Calculated properties

- Al16SiAs15 [I-43m]: r2SCAN, quasi-harmonic to first order, at constant pressure, with the electrons' part, if any r2SCAN-calculated heat capacity Cp at room temperature 710 J/(mol K)
- NbHfSe3Te [Pm]: PBEsol+DMFT electronic heat capacity coefficient 8.460 mJ/(mol K²)
- PdPt2Ge [Fmmm]: r2SCAN E_above_hull 9 meV per atom, cohesion energy 5.20 eV/atom, N(E_F) 0.14 per eV per atom, bare linear specific-heat coefficient γ_b 1.36 mJ/(mol K²), ρ_calc 15.65 g/cm^3, formation energy with SOC -0.339 eV/atom
- GaPtMg2Ba [I4mm]: r2SCAN E_above_hull 76 meV per atom, cohesion energy 3.37 eV/atom, N(E_F) 0.78 per eV per atom, bare linear specific-heat coefficient γ_b 9.15 mJ/(mol K²), ρ_calc 6.15 g/cm^3, formation energy with SOC -0.554 eV/atom
- YScS2 [R-3m]: r2SCAN E_above_hull 21 meV per atom, cohesion energy 5.69 eV/atom, N(E_F) 0.49 per eV per atom, bare linear specific-heat coefficient γ_b 4.60 mJ/(mol K²), ρ_calc 4.24 g/cm^3
- Pd3S [Cmcm]: r2SCAN mass-specific heat capacity at room temperature 0.273 kJ/(kg K), electronic heat capacity 1.2 J/(mol K)
- InSrGe [C2/m]: r2SCAN E_above_hull 29 meV per atom, cohesion energy 3.26 eV/atom, N(E_F) 0.19 per eV per atom, bare linear specific-heat coefficient γ_b 1.32 mJ/(mol K²), ρ_calc 5.60 g/cm^3
- SnV2Nb [P4/mmm]: r2SCAN E_above_hull 61 meV per atom, cohesion energy 4.87 eV/atom, N(E_F) 0.49 per eV per atom, bare linear specific-heat coefficient γ_b 4.64 mJ/(mol K²), ρ_calc 7.67 g/cm^3, formation energy with SOC -0.112 eV/atom
- (101)-oriented ZnCoSrP surface [P4/nmm], 7.0 Å film: PBEsol+DMFT electronic heat capacity coefficient 5.108 mJ/(mol K²)
- Pd4Mg7Sr3 [C2/m]: r2SCAN E_above_hull 33 meV per atom, cohesion energy 2.86 eV/atom, N(E_F) 0.45 per eV per atom, bare linear specific-heat coefficient γ_b 14.8 mJ/(mol K²), ρ_calc 4.34 g/cm^3
- Al3CdLi4 [P-4m2]: r2SCAN E_above_hull 0.0 meV per atom, cohesion energy 2.50 eV/atom, N(E_F) 0.18 per eV per atom, bare linear specific-heat coefficient γ_b 3.44 mJ/(mol K²), ρ_calc 2.81 g/cm^3
- Ga2Pt9Rh [P4/mmm]: r2SCAN E_above_hull 39 meV per atom, cohesion energy 5.48 eV/atom, N(E_F) 0.98 per eV per atom, bare linear specific-heat coefficient γ_b 27.8 mJ/(mol K²), ρ_calc 18.48 g/cm^3, formation energy with SOC -0.274 eV/atom
- BaSiN2 [Cmce]: r2SCAN S_vib at 50 K 8.0 J/(mol K), S_vib at 100 K 24.4 J/(mol K), S_vib at 200 K 54.4 J/(mol K), S_vib at 298 K 79.2 J/(mol K), S_vib at 600 K 135.2 J/(mol K), S_vib at 1000 K 182.4 J/(mol K)
- Al16Os7Sc6 [Fm-3m]: r2SCAN E_above_hull 3 meV per atom, cohesion energy 5.43 eV/atom, N(E_F) 0.44 per eV per atom, bare linear specific-heat coefficient γ_b 30.2 mJ/(mol K²), ρ_calc 7.18 g/cm^3, formation energy with SOC -0.652 eV/atom
- Ti2W3Ta2 [R-3m], on the lattice of Ta2W3Mo2: PBEsol+DMFT electronic heat capacity coefficient 24.241 mJ/(mol K²)
- Al3Co4Ti [I4/mmm]: PBEsol+DMFT electronic heat capacity coefficient 26.328 mJ/(mol K²)